Compound & Symmetry & Functional & Remark & Mixing energy relative to BP and GaP in the F$\bar{4}$3m structure [meV per atom] \\
\hline
GaB$_3$P$_4$ & P$\bar{4}$3m & GGA-PBE & doubtful: it includes the strain energy of another functional's geometry & 219.6 \\